DFT (r2SCAN) predicts that Hf4Ni7PdSn4 (P-43m, cubic) has a unit cell volume of 247.1 Å³ and a number of atoms in the cell of 16.
DFT (PBE) predicts that Ni2Ge3 (P-3m1, trigonal) has a volume of the conventional unit cell of 75.76 Å³, a number of formula units Z of 1 and a volume per atom of 15.15 Å³.
DFT (r2SCAN) gives Ru2O5 (Pbam) a unit-cell volume of 160.4 Å³, a number of atoms in the cell of 14 and a volume per atom of 11.46 Å³.
DFT (r2SCAN) predicts that Hf2TiAlC4 (Pmmm, orthorhombic) has a unit cell volume (8 atoms) of 91.28 Å³ and a volume per atom of 11.41 Å³.
GAM predicts that Mg3V2O8 (Cmce, orthorhombic) has a unit cell volume (Z = 4) of 596.0 Å³.
DFT (PBE) predicts that Co2CrS6 (Pnnm) has a cell volume of 258.3 Å³ and a number of atoms in the cell of 18.
hybrid DFT (HSE06) gives ScAg2Ga2 (I4/mmm, tetragonal) a cell volume V of 187.4 Å³ and a number of atoms in the cell of 10.
hybrid DFT (HSE06) gives Cd2Hg4Se3S3 (P1) a conventional cell volume (Z = 1) of 331.1 Å³ and a volume per atom of 27.59 Å³.
DFT (PBE) gives MgTiN2 (Pnma, orthorhombic) a cell volume of 186.5 Å³ and a number of formula units Z of 4.
DFT (r2SCAN) gives ZrBC (Cmcm, orthorhombic) a cell volume V of 129.6 Å³ and a number of atoms in the cell of 12.
r2SCANh gives CuMg31Ti7TaN32 (P1, triclinic) a unit cell volume (72 atoms) of 853.2 Å³.
hybrid DFT (HSE06) predicts that Mo2Co3Ni (P-6m2, hexagonal) (remark: doubtful) has a cell volume V (Z = 1) of 78.32 Å³.
DFT (r2SCAN) predicts that ZrCuAl (P-6m2, hexagonal) has a cell volume V of 101.1 Å³ and a number of formula units Z of 2.
r2SCAN+rVV10 predicts that SnSe2 (I4/mcm, tetragonal) has a unit cell volume (Z = 4) of 303.8 Å³.
LAK predicts that SrPbTi2O6 (P4/mmm) has a unit cell volume (Z = 1) of 123.9 Å³.
DFT (LDA) predicts that ScNi (Pm-3m) has a unit cell volume (Z = 1) of 29.25 Å³.